DFT results

formula, symmetry, theory, net magnetic moment μ [μB per atom]
CeBiO3(IO3), Pca2_1, r2SCAN+D4, 0.0